DFT results

| Crystal | Symmetry | Theory | Result |
|---|---|---|---|
| NaNdS2 | R-3m | r2SCAN | Na root mean square displacement (1D RMSD) at 0 K 0.074 Å; Nd root mean square displacement (1D RMSD) at 0 K 0.036 Å; S root mean square displacement (1D RMSD) at 0 K 0.053 Å |
| superfluorous phase B (Mg$_{10}$Si$_{3}$O$_{14}$F$_{4}$) | - | r2SCAN | Mg root mean square displacement (1D RMSD) at 0 K 0.048 Å; Si root mean square displacement (1D RMSD) at 0 K 0.039 Å; O root mean square displacement (1D RMSD) at 0 K 0.050 Å; F root mean square displacement (1D RMSD) at 0 K 0.057 Å |
| Na$_{2}$Mg$_{2}$FeH$_{8}$ | Pbam | r2SCAN | Na root mean square displacement (1D RMSD) at 0 K 0.071 Å; Mg root mean square displacement (1D RMSD) at 0 K 0.057 Å; Fe root mean square displacement (1D RMSD) at 0 K 0.042 Å; H root mean square displacement (1D RMSD) at 0 K 0.143 Å |
| MgMnO$_{3}$ | Pnma | r2SCAN+U | Mg root mean square displacement (1D RMSD) at 0 K 0.053 Å; Mn root mean square displacement (1D RMSD) at 0 K 0.033 Å; O root mean square displacement (1D RMSD) at 0 K 0.053 Å |
| Y$_{3}$Ga$_{3}$Cr$_{2}$O$_{12}$ | Ia$\bar{3}$d | r2SCAN+U | Y root mean square displacement (1D RMSD) at 0 K 0.035 Å; Ga root mean square displacement (1D RMSD) at 0 K 0.035 Å; Cr root mean square displacement (1D RMSD) at 0 K 0.035 Å; O root mean square displacement (1D RMSD) at 0 K 0.052 Å |
| YRh$_{3}$B$_{2}$ | P6/mmm | r2SCAN | Y root mean square displacement (1D RMSD) at 0 K 0.041 Å; Rh root mean square displacement (1D RMSD) at 0 K 0.036 Å; B root mean square displacement (1D RMSD) at 0 K 0.064 Å |
| Sn$_{5}$O$_{6}$ | P2$_{1}$/c | r2SCAN+rVV10 | Sn root mean square displacement (1D RMSD) at 0 K 0.037 Å; O root mean square displacement (1D RMSD) at 0 K 0.060 Å |
| RbNa$_{2}$AuO$_{2}$ | Pnnm | r2SCAN | Rb root mean square displacement (1D RMSD) at 0 K 0.054 Å; Na root mean square displacement (1D RMSD) at 0 K 0.068 Å; Au root mean square displacement (1D RMSD) at 0 K 0.037 Å; O root mean square displacement (1D RMSD) at 0 K 0.066 Å |
| CuTiO$_{3}$ | P$\bar{1}$ | r2SCAN | Cu root mean square displacement (1D RMSD) at 0 K 0.041 Å; Ti root mean square displacement (1D RMSD) at 0 K 0.040 Å; O root mean square displacement (1D RMSD) at 0 K 0.055 Å |
| VSb$_{3}$Se$_{8}$ | R$\bar{3}$m | r2SCAN+rVV10 | V root mean square displacement (1D RMSD) at 0 K 0.044 Å; Sb root mean square displacement (1D RMSD) at 0 K 0.039 Å; Se root mean square displacement (1D RMSD) at 0 K 0.044 Å |
| K5Hf2F13 | C2/m | r2SCAN | K root mean square displacement (1D RMSD) at 0 K 0.060 Å; Hf root mean square displacement (1D RMSD) at 0 K 0.033 Å; F root mean square displacement (1D RMSD) at 0 K 0.068 Å |
| Ca$_{6}$Te$_{5}$ | C2/m | r2SCAN+rVV10 | Ca root mean square displacement (1D RMSD) at 0 K 0.057 Å; Te root mean square displacement (1D RMSD) at 0 K 0.041 Å |
| BaSrGe | Pnma | r2SCAN | Ba root mean square displacement (1D RMSD) at 0 K 0.047 Å; Sr root mean square displacement (1D RMSD) at 0 K 0.048 Å; Ge root mean square displacement (1D RMSD) at 0 K 0.050 Å |
| LaRhTeO$_{6}$ | P$\bar{3}$1c | r2SCAN | La root mean square displacement (1D RMSD) at 0 K 0.034 Å; Rh root mean square displacement (1D RMSD) at 0 K 0.031 Å; Te root mean square displacement (1D RMSD) at 0 K 0.029 Å; O root mean square displacement (1D RMSD) at 0 K 0.056 Å |
| AlVO$_{4}$ | P$\bar{1}$ | r2SCAN | Al root mean square displacement (1D RMSD) at 0 K 0.044 Å; V root mean square displacement (1D RMSD) at 0 K 0.036 Å; O root mean square displacement (1D RMSD) at 0 K 0.057 Å |
| carbon nitride imide (C$_{2}$HN$_{3}$) | - | r2SCAN | C root mean square displacement (1D RMSD) at 0 K 0.042 Å; H root mean square displacement (1D RMSD) at 0 K 0.121 Å; N root mean square displacement (1D RMSD) at 0 K 0.043 Å |
| Fe$_{3}$TiO$_{6}$ | P1 | r2SCAN+U | Fe root mean square displacement (1D RMSD) at 0 K 0.040 Å; Ti root mean square displacement (1D RMSD) at 0 K 0.039 Å; O root mean square displacement (1D RMSD) at 0 K 0.054 Å |
| ZnCl$_{2}$ | P4$_{2}$/nmc | r2SCAN+rVV10 | Zn root mean square displacement (1D RMSD) at 0 K 0.054 Å; Cl root mean square displacement (1D RMSD) at 0 K 0.062 Å |
| MgSiP$_{2}$ | Pna2$_{1}$ | r2SCAN | Mg root mean square displacement (1D RMSD) at 0 K 0.060 Å; Si root mean square displacement (1D RMSD) at 0 K 0.049 Å; P root mean square displacement (1D RMSD) at 0 K 0.050 Å |
| BaMgSe$_{2}$ | Pnma | r2SCAN+rVV10 | Ba root mean square displacement (1D RMSD) at 0 K 0.040 Å; Mg root mean square displacement (1D RMSD) at 0 K 0.064 Å; Se root mean square displacement (1D RMSD) at 0 K 0.045 Å |
| La(CN2)Br | P21/m | r2SCAN | La root mean square displacement (1D RMSD) at 0 K 0.035 Å; C root mean square displacement (1D RMSD) at 0 K 0.057 Å; N root mean square displacement (1D RMSD) at 0 K 0.062 Å; Br root mean square displacement (1D RMSD) at 0 K 0.045 Å |
| Ba$_{2}$AlSbO$_{6}$ | Fm$\bar{3}$m | r2SCAN | Ba root mean square displacement (1D RMSD) at 0 K 0.032 Å; Al root mean square displacement (1D RMSD) at 0 K 0.047 Å; Sb root mean square displacement (1D RMSD) at 0 K 0.027 Å; O root mean square displacement (1D RMSD) at 0 K 0.055 Å |
| Na$_{2}$AgSb | Cmcm | r2SCAN+rVV10 | Na root mean square displacement (1D RMSD) at 0 K 0.078 Å; Ag root mean square displacement (1D RMSD) at 0 K 0.049 Å; Sb root mean square displacement (1D RMSD) at 0 K 0.042 Å |
| antifluorite Mg$_{2}$Si | - | r2SCAN | Mg root mean square displacement (1D RMSD) at 0 K 0.060 Å; Si root mean square displacement (1D RMSD) at 0 K 0.052 Å |